Simulation summary

* Mo2Ga in I4/mmm: DFT-r2SCAN real part of the dielectric function at 633 nm 13, imaginary dielectric function ε2(633 nm) 26
* Ca3La3Au4 intermetallic in Amm2: DFT-r2SCAN real part of the dielectric function at 633 nm -9.5, imaginary dielectric function ε2(633 nm) 12
* Zn9GaAl2 intermetallic in P4/mmm: DFT-r2SCAN real part of the dielectric function at 633 nm -28, imaginary dielectric function ε2(633 nm) 6.5
* MgPd14Al intermetallic in P4/mmm: DFT-r2SCAN real part of the dielectric function at 633 nm -13, imaginary dielectric function ε2(633 nm) 19